First-principles data

| Crystal | Symmetry | Method | Theoretical direct band gap [eV] | Theoretical E_g^SOC [eV] | Theoretical lowest direct bandgap including spin-orbit interaction [eV] |
|---|---|---|---|---|---|
| C2HgIKN2 | Cmcm, no. 63 | hybrid DFT (HSE06) | 3.68 | 3.23 | 3.37 |